DFT results

Q: What does GGA-PBEsol give for NpPd2Si2 [I4/mmm, tetragonal] (remark: not the ground state)?
A: The total magnetic moment is 3.71 μB/formula unit.